DFT results

MACE-MPA-0 (machine-learned potential) run on Ga6InP7 [R3m], (0001) biaxial strain, ε = -2% finished: lowest optical phonon frequency at Γ (imaginary shown as negative) = 37.64 cm-1
PET-OMat-S (machine-learned potential) run on ordered NaZnGe0.5Sn0.5 [P-6m2] finished: lowest optical phonon frequency at Γ (imaginary shown as negative) = -41.73 cm-1
PBEsol+D3(BJ) run on BaBi2O6 [P-31m] finished: lowest optical phonon frequency at Γ (imaginary shown as negative) = 76.46 cm-1
DFT-r2SCAN run on ordered Be2Zr0.5Ti0.5 [Immm], (001) biaxial strain, ε = -1% finished: lowest optical phonon frequency at Γ (imaginary shown as negative) = 90.86 cm-1
DFT-PBEsol run on CdBa2F6 [P-3m1], constrained to the Ba2MgF6 lattice finished: lowest optical phonon frequency at Γ (imaginary shown as negative) = -108.4 cm-1, ⟨ε∞⟩ = 2.888, long-wavelength refractive index n∞ averaged over polarisation directions = 1.699, birefringence (ne − no) = 0.011
MACE-MPA-0 (machine-learned potential) run on VSe4 [P4/mcc] finished: lowest optical phonon frequency at Γ (imaginary shown as negative) = -112.1 cm-1
DFT-PBEsol run on ordered Mg0.5Cd0.5Se0.5Te0.25S0.25 [P1] finished: lowest optical phonon frequency at Γ (imaginary shown as negative) = 49.03 cm-1
PET-OMat-S (machine-learned potential) run on ordered Ba0.5Sr0.5ZnSn [P-3m1] finished: lowest optical phonon frequency at Γ (imaginary shown as negative) = 50.15 cm-1
PET-MAD-S 1.6 (machine-learned potential) run on VTaHf [Imma] finished: lowest optical phonon frequency at Γ (imaginary shown as negative) = 87.98 cm-1
optPBE-vdW run on Ca2HfS4 [I4/mmm] finished: lowest optical phonon frequency at Γ (imaginary shown as negative) = -107.5 cm-1
PET-OMat-S (machine-learned potential) run on Ag2YLa [Fm-3m] finished: lowest optical phonon frequency at Γ (imaginary shown as negative) = 59.25 cm-1
CHGNet 0.3.0 (machine-learned potential) run on Ir2TaMg [Fm-3m] finished: lowest optical phonon frequency at Γ (imaginary shown as negative) = 68.78 cm-1